Calculated properties

formula & symmetry & case & functional & result \\
\hline
Rb3NaCr2O8 & P-3m1 & - & r2SCAN & nearest-neighbour Cr–O distance 1.62 Å; nearest-neighbour Na–O distance 2.41 Å; nearest-neighbour Rb–O distance 2.77 Å \\
Ni$_2$Fe$_3$ & P4/mmm & +1.6% strain along the [100] axis, no transverse cell relaxation & HSE06 & theoretical electronic band gap 0.00 eV \\